First-principles data

Within r2SCAN+rVV10, Ge2SiF8 (C2/m, No. 12) is found to have an enthalpy of formation of -2.7 eV atom⁻¹.
Within r2SCAN+rVV10, GdS2Br2 (P-1, No. 2) is found to have an enthalpy of formation of -1.5 eV atom⁻¹.
Within r2SCAN+rVV10, IrRhPt4Al4 (C2/m, No. 12) (remark: doubtful: it includes the strain energy of another functional's geometry) is found to have an enthalpy of formation of -0.9 eV atom⁻¹.
Within r2SCAN, Lu2MoO5 (Pnma, No. 62) is found to have an enthalpy of formation of -3.1 eV atom⁻¹.